Simulation summary

Task: estimate the r2SCAN+rVV10 result for C9H7Cl2NO (#2).
Answer: dNN(C–Cl) 1.73 Å and dNN(H–Cl) 1.97 Å

Q: What does r2SCAN+rVV10 give for a P4_2/mnm RuO2(101)/P-3m1 Nd2O2Se(0001) stack?
A: The shortest interatomic distance across the interface is 1.98 Å and the dipole potential step across the interface is 1.14 eV.

Q: What does r2SCAN give for BaZrO3 (P21/m) (on the lattice of BaTiO3)?
A: The hole eff. mass (directional harmonic avg.) is 1.763 m0.

Task: estimate the r2SCAN result for Zn4V2O9 (P21).
Answer: equilibrium crystal shape (ECS) flatness 1.1

Q: What does PET-MAD-S 1.6 (machine-learned potential) give for HgCd2Zn3Te6 (#156)?
A: The second-order elastic constant C44 is 15.76 GPa, the Hill-averaged Poisson ratio is 0.312, the speed of sound (longitudinal, polycrystalline) is 3.308 km/s, the transverse sound velocity vt of the polycrystalline aggregate is 1.730 km/s and the Debye temperature from elastic constants is 181.9 K.

Task: estimate the MS-B86bl result for cubic perovskite CaFeO3 (Pm-3m).
Answer: net magnetization 0.71 μ_B/atom

Task: estimate the HSE06 result for the (001) surface plane of In2AgAsS2 (#119) (top layer half a plane of Ag, then S, from the bulk band edges).
Answer: surface electron affinity (EA) 4.91 eV

Q: What does HSE06 give for Pb4Se3S5 (#8) (remark: doubtful)?
A: The calculated E_gap is 0.52 eV.